{"compound": "Ti3Nb3Si4", "space_group": "Amm2", "method": "DFT (r2SCAN)", "elastic constant (C44) [GPa]": 131, "elastic constant (C55) [GPa]": 143, "elastic constant (C66) [GPa]": 146}
{"compound": "HfPtGe", "space_group": "Pnma", "method": "DFT (PBEsol)", "magnetic moment [μB/atom]": 0.00}
{"compound": "Fe2Ti2Zn", "space_group": "Immm", "method": "DFT (r2SCAN)", "log moment slope with log volume": 2.44, "hydrostatic bulk modulus [GPa]": 111}
{"compound": "rock salt vanadium monocarbide", "expt.": "formation enthalpy = -100.9 kJ/mol (298 K)", "method": "DFT (r2SCAN)", "formation energy [eV/atom]": -0.53}
{"compound": "Cl4LiTl", "space_group": "C2/m", "method": "r²SCAN+rVV10", "layer thickness between outermost nuclei [Å]": 3.00, "layer spacing in the crystal [Å]": 5.84, "shortest contact between layers [Å]": 3.60}
{"compound": "AuPt2Y2", "space_group": "P4/mbm", "method": "DFT (r2SCAN)", "interband ε2 (0.5 eV)": 74, "interband ε2 (0.75 eV)": 52, "interband ε2 (1 eV)": 37, "interband ε2 (1.25 eV)": 23, "interband ε2 (1.5 eV)": 17, "interband ε2 (2 eV)": 11}
{"compound": "PbTi3O7(100) [P21/m] covered by GeTe(110) [Fm-3m]", "method": "r²SCAN+rVV10", "work of separation [J/m²]": 0.45, "shortest distance across [Å]": 1.85, "interface dipole [eV]": 1.02}
{"compound": "La2InSi2", "space_group": "P4/mbm", "method": "DFT (r2SCAN)", "plasma frequency [eV]": 3.23, "rms Fermi velocity [×10⁵ m/s]": 4.77, "resistivity times mean free path [×10⁻¹⁶ Ω m²]": 23.5, "lowest plasma frequency [eV]": 2.99, "highest plasma frequency [eV]": 3.66, "resistivity times mean free path along best axis [×10⁻¹⁶ Ω m²]": 17.4}
{"compound": "Al2CS", "space_group": "I-42d", "method": "DFT (r2SCAN)", "highest mode slope [cm-1/GPa]": 8.0, "highest mode Gruneisen parameter": 1.27, "least Gruneisen parameter of modes from 50 cm-1": -0.22, "bulk modulus [GPa]": 121}
{"compound": "CeCl6PbTl", "space_group": "P-31c", "method": "r²SCAN+U shifted to the HSE06 gap", "refractive index at 589 nm (across c)": 1.73, "refractive index at 589 nm (along c)": 1.69}
{"compound": "AuBa2Pt3Sn4", "space_group": "P-4m2", "method": "DFT (r2SCAN)", "interband ε2 (3 eV)": 5.8, "interband ε2 (5 eV)": 7.2}
{"compound": "S2Se4Sn2Zr", "space_group": "P3m1", "system": "+2.4% strain along the [0001] axis, no transverse cell relaxation", "method": "MACE-MPA-0+D3(BJ) (machine-learned potential)", "lowest optical phonon at the zone centre (negative if imaginary) [cm⁻¹]": 16.32}
{"compound": "BaNb2O4", "space_group": "Pbcm", "system": "holes", "method": "HSE06+SOC", "highest power factor over relaxation time (300 K) [×10¹⁰ W/(m K² s)]": 3.1, "highest power factor over relaxation time (600 K) [×10¹⁰ W/(m K² s)]": 8.0, "highest power factor over relaxation time (900 K) [×10¹⁰ W/(m K² s)]": 15}
{"compound": "AuPd2Sn", "space_group": "P4/mmm", "method": "hybrid DFT (HSE06)", "remark": "without LO-TO splitting", "highest zone-center phonon [cm-1]": 185}
{"compound": "AsF12GaMn", "space_group": "P1", "method": "r²SCAN+U+rVV10", "remark": "the magnetic order is undecided", "magnetic moment [μB/atom]": 0.20}
{"compound": "T2-Al2C2Mg", "space_group": "P-3m1", "system": "Si-on-Al substitution, growth conditions giving the lowest defect formation energy", "method": "r²SCAN with HSE06 band edges", "formation energy with Fermi level in mid gap [eV]": 0.65}